{"formula": "monoclinic RbPbPO4", "sg": "P2_1/m, No. 11", "xc": "r²SCAN", "calculated smallest direct gap [eV]": 4.10, "calculated energy gap including spin-orbit interaction [eV]": 3.82}
{"formula": "monoclinic MnFe2(PO4)3", "sg": "C2/c, No. 15", "xc": "HSE06", "calculated smallest direct gap [eV]": 2.25}
{"formula": "tetragonal Cs2TlZrOF5", "sg": "I4mm, No. 107", "xc": "HSE06", "calculated smallest direct gap [eV]": 5.60, "calculated energy gap including spin-orbit interaction [eV]": 5.11, "calculated E_g^dir (with SOC) [eV]": 5.22}
{"formula": "triclinic C12H24N10O8Zn", "sg": "P-1, No. 2", "xc": "HSE06", "calculated smallest direct gap [eV]": 4.21, "calculated energy gap including spin-orbit interaction [eV]": 4.20}
{"formula": "Y2WO6", "sg": "P212121", "xc": "HSE06", "calculated smallest direct gap [eV]": 5.02}
{"formula": "FeGeS2", "sg": "C222", "xc": "r2SCAN+rVV10", "calculated smallest direct gap [eV]": 0.43}
{"formula": "SrBiBS4", "sg": "C2/m", "xc": "HSE06", "calculated smallest direct gap [eV]": 2.55, "calculated energy gap including spin-orbit interaction [eV]": 2.07, "calculated E_g^dir (with SOC) [eV]": 2.32}
{"formula": "C15H10CsNO5", "sg": "P21", "xc": "r2SCAN+rVV10", "calculated smallest direct gap [eV]": 2.25}
{"formula": "monoclinic BaMo3(BO3)4", "sg": "C2, No. 5", "xc": "HSE06", "calculated smallest direct gap [eV]": 1.03}
{"formula": "SrGa2O(BO3)2", "sg": "R32", "xc": "HSE06", "calculated smallest direct gap [eV]": 5.75, "calculated energy gap including spin-orbit interaction [eV]": 5.71}
{"formula": "Ba2ZnSi2O7", "sg": "C2/c", "xc": "HSE06", "calculated smallest direct gap [eV]": 6.12, "calculated energy gap including spin-orbit interaction [eV]": 5.99}
{"formula": "tetragonal K2TiCl4F", "sg": "P4/mmm, No. 123", "xc": "HSE06", "calculated smallest direct gap [eV]": 2.98}